Calculated properties

Crystal	Symmetry	Functional	Result
Ba2MgSnS5	Cmc21	HSE06 hybrid DFT	calculated band gap 1.26 eV
indium aluminum nitride (In3AlN4)	Cm	r2SCAN meta-GGA	V_zz(Al) -1.00 ×10²¹ V/m²; Al-site field-gradient asymmetry parameter 0.56; absolute value of the nuclear quadrupole coupling constant of aluminum 3.55 MHz; highest ν_NQR(Al) 1.01 MHz